Calculated properties

HgRuBr6 in C2/m was studied in r2SCAN+rVV10, where its field gradient Vzz (Ru) equals 11.7 ×10²¹ V/m², its field gradient's asymmetry (Ru) equals 0.04, its quadrupole coupling size (Ru) equals 130 MHz and its highest NQR line (Ru) equals 39.1 MHz.
Ti3Ni4Al in P4/mmm was studied in r2SCAN, where its states at the Fermi level equals 1.01 per eV per atom.
Na3AlP2 in Ibam was studied in r2SCAN, where its highest polar longitudinal frequency equals 420 cm-1.
LaTe(100)/CdCN2(01-12) was studied in r2SCAN+rVV10, where its shortest distance across equals 2.42 Å and its interface dipole equals -0.346 eV.
Re on W's site in W7MoSe16 in P-6m2 (site 3k at 0.83 0.17 0.5) was studied in r2SCAN+rVV10 with HSE06 band edges, where its zero phonon line (hole capture at charge 0) equals 0.94 eV, its relaxation energy (hole capture at charge 0) equals 0.21 eV, its mean phonon energy (hole capture at charge 0) equals 18 meV, its lower bound on the Huang Rhys factor (hole capture at charge 0) equals 11.8, its classical barrier to nonradiative capture (hole capture at charge 0) equals 0.62 eV and its emission peak if radiative (hole capture at charge 0) equals 0.73 eV.
La5PtTe4 in I4/mmm was studied in r2SCAN+rVV10, where its elastic constant (C11) equals 87.7 GPa, its elastic constant (C12) equals 61.5 GPa, its elastic constant (C13) equals 25.9 GPa, its elastic constant (C33) equals 138 GPa, its elastic constant (C44) equals 18.6 GPa and its elastic constant (C66) equals 65.7 GPa.
SrPt2Si2 in P4/nmm was studied in r2SCAN, where its resistivity times mean free path along worst axis equals 48.8 ×10⁻¹⁶ Ω m².
A V_Si-H_i pair in c-elemental silicon was studied in HSE06 (remark: shallow levels aren't counted), where its highest stable charge equals 1 e and its lowest stable charge equals -1 e.
Ba2Sr3Au2 in C2/m was studied in r2SCAN, where its net spin moment (with spin-orbit coupling) equals 0.40 μB per formula unit.
NaGaGeAs2 in R3m (temperature: 300) was studied in r2SCAN+rVV10, where its lattice thermal conductivity along c at 300 K by the Boltzmann equation in r2SCAN equals 1.88 W/(m K).
Cd3Zn7Al4Se15 in P1 was studied in r2SCAN, where its volume equals 25 Å³/atom.
Within r2SCAN, the (103) surface of CuSnIrS4 in Imma (ending in Cu over 2 S, from the bulk band edges) is found to have a surface electron affinity of 4.6 eV.
Li4TiF7 in Imm2 was studied in r2SCAN+U, where its energy above hull equals 27 meV/atom and its density equals 2.39 g/cm³.
Sc3CuAl in Cmcm was studied in r2SCAN, where its resistivity times mean free path along worst axis equals 41.7 ×10⁻¹⁶ Ω m² and its spin polarisation of current equals -2 %.
CsGaPH in P3m1 was studied in LDA, where its mean electron effective mass equals 0.14 m_e.
C12H10N4O2 in P21/c was studied in r2SCAN with spin–orbit coupling, where its valence spin splitting equals 0.00 meV, its valence spin splitting coefficient α equals 0.00 eV Å, its conduction spin splitting equals 0.00 meV and its conduction spin splitting coefficient α equals 0.00 eV Å.
Within r2SCAN, Sr2AgBiO6 in P21/c is found to have a bulk over shear modulus of 2.93, a longitudinal sound speed of 4.39 km/s, a transverse sound speed of 2.12 km/s, a mean sound speed of 2.39 km/s, a Debye temperature of 288 K and a minimum lattice thermal conductivity of 0.79 W/(m K).
YPdAl5 in P4/mmm (-0.5% uniaxial strain along [100]) was studied in HSE06, where its volume equals 18 Å³/atom.
NiTi11O24 in C2/m was studied in r2SCAN, where its shear modulus equals 65 GPa and its Young's modulus equals 176 GPa.
Within r2SCAN, Cs2Bi2O5 in P1 is found to have a bulk modulus of 27 GPa.
C2/m Ni3Sn4(20-1) on Pbcn MgTe2O5(010) was studied in r2SCAN+rVV10 (remark: this method failed a lab check: work of separation), where its work of separation equals 0.635 J/m².
Na2AgScCl6 in R3 was studied in HSE06, where its calculated least direct gap equals 4.70 eV and its calculated band gap with spin-orbit coupling equals 4.55 eV.
Ba3LaTe4 in Cmmm was studied in r2SCAN+rVV10, where its mean Bader charge (Ba) equals 1.34 e, its mean Bader charge (La) equals 1.67 e and its mean Bader charge (Te) equals -1.42 e.
Te vacancy in skippenite (Bi2TeSe2) in R-3m (in the growth that favours it most) was studied in r2SCAN+rVV10 with HSE06 band edges, where its formation energy with Fermi level in mid gap equals 1.08 eV.
Within r2SCAN, AlTa3N4 in Pm-3m is found to have a field gradient Vzz (Al) of 0.00 ×10²¹ V/m², a field gradient Vzz (Ta) of 1.86 ×10²¹ V/m², a field gradient's asymmetry (Ta) of 0.00, a quadrupole coupling size (Ta) of 142 MHz and a highest NQR line (Ta) of 30.5 MHz.
BaPdAuSb2 in P21/m was studied in r2SCAN+rVV10, where its field gradient Vzz (Ba) equals 1.62 ×10²¹ V/m², its field gradient's asymmetry (Ba) equals 0.32, its quadrupole coupling size (Ba) equals 9.27 MHz, its highest NQR line (Ba) equals 4.71 MHz, its field gradient Vzz (Pd) equals -2.26 ×10²¹ V/m² and its field gradient's asymmetry (Pd) equals 0.06.
Within r2SCAN shifted to the HSE06 gap, IrPSe in Pmn21 is found to have a refractive index at long wavelengths of 3.63, an electronic permittivity of 13.2, a refractive index at 589 nm of 4.21, a birefringence at long wavelengths of 0.151, a birefringence at 589 nm of 0.376 and an onset of direct absorption at 1 per μm of 2.22 eV.
Within PBEsol, at the ground state's structure, Gd12Al17Si3O45N3 in P1 (site: Gd1) is found to have an estimated depth of Ce³⁺'s 5d level below the conduction band of 0.49 eV.
Within r2SCAN, GaAlSiO4 in Pna21 is found to have a volume of 14 Å³/atom.
Electrons as charge carriers in trirutile zinc antimonate was studied in HSE06 with spin–orbit coupling, where its Seebeck coefficient at 300 K (doping 1e+18 per cm³) equals -322 μV/K, its Seebeck coefficient at 300 K (doping 1e+19 per cm³) equals -142 μV/K and its Seebeck coefficient at 300 K (doping 1e+20 per cm³) equals -38 μV/K.
CrPSeS3 in C2/m was studied in r2SCAN+rVV10, where its hole mass (along a) equals 1.4 m_e and its hole mass (along b) equals 2.0 m_e.
Within r2SCAN, Ba2Ru3O10 in C2/m is found to have a density of 6.29 g/cm³, an energy above competing phases of 24 meV/atom, a cohesive energy of 5.13 eV/atom and a states at Fermi level of 0.32 per eV per atom.